At the r2SCAN meta-GGA level, Sr5Zn2In (I4/mcm) shows a conventional cell volume of 1185 Å³ and a number of formula units Z of 4.

According to optB86b-vdW, Ni6SiAs (P4/mmm) has a conventional cell volume (Z = 1) of 87.91 Å³.

According to HSE06+D3(BJ), C18H12F4 (P-1) has a cell volume of 347.0 Å³ and a number of formula units Z of 1.

At the DFT-LDA level, Be2SSe (I-42d) shows a unit cell volume of 240.5 Å³, a number of formula units Z of 4 and a volume per atom of 15.03 Å³.